Computed values

crystal, symmetry, case, method, remark, result
SnIn2MgAs4, "I-42m, no. 121", self-localized electron, r2SCAN+rVV10, no self-trapped carrier was found, trapping energy E_trap 0.00 eV
ordered Ga0.5Al0.5Sb, "P-4m2, no. 115", hole self-trapping, r2SCAN+rVV10, no self-trapped carrier was found, trapping energy E_trap 0.00 eV
Ruddlesden-Popper Al2La2SrO7, -, hole self-trapping, r2SCAN, -, trapping energy E_trap 0.51 eV; level energy relative to the VBM (E − E_VBM) 1.64 eV; distortion energy E_dist 1.13 eV
c-In2O3, -, self-localized electron, r2SCAN, no self-trapped carrier was found, trapping energy E_trap 0.00 eV